First-principles data

At the r²SCAN+rVV10 level, the cubic SrHg(110)/orthorhombic InOF(100) interface (remark: this method failed a lab check: work of separation) shows a work of interfacial separation of 2.19 J/m2.